- gadolinium vanadium telluride (GdV$_3$Te$_6$) [P$\bar{1}$, triclinic]: r²SCAN+rVV10 total spin moment per formula unit 13.11 μB
- In$_8$CAs$_7$S$_{31}$F [P1, triclinic]: r²SCAN+rVV10 net moment 0.00 μB/formula unit
- AcRh intermetallic [Pnma, orthorhombic]: r²SCAN total magnetic moment 0.00 μB per formula unit
- cesium mercury manganese chloride (Cs$_2$HgMnCl$_6$) [Fm$\bar{3}$m, cubic]: r²SCAN+U+rVV10 total spin moment 0.00 μB per formula unit
- lithium magnesium telluride (Li$_6$MgTe$_4$) [P4$_2$/nmc, tetragonal]: optB86b-vdW total magnetic moment 0.00 μB/formula unit
- FeRhIr4 [Pmmm]: r²SCAN magnetic moment 2.5 μB/formula unit
- BaFe$_2$Sb$_4$O$_{14}$ [C2/c, monoclinic]: HSE (remark: another spin order may be lower) magnetic moment 8.00 μB/formula unit
- Ti$_2$Cu$_3$ intermetallic [P4/nmm, tetragonal]: r²SCAN+D3(BJ) total spin moment 0.41 μB/formula unit
- NaRuTeO$_6$ [P2/c, monoclinic]: r²SCAN+rVV10 net moment 0.00 μB/formula unit
- lithium silver selenide (LiAgSe) [P4/nmm, tetragonal]: r²SCAN magnetic moment 0.00 μB/formula unit
- MgB$_2$C$_3$ [C2/c, monoclinic]: r²SCAN total magnetic moment per formula unit 0.00 μB
- Mn2InC [P63/mmc]: r²SCAN net magnetisation 0.00 μB per formula unit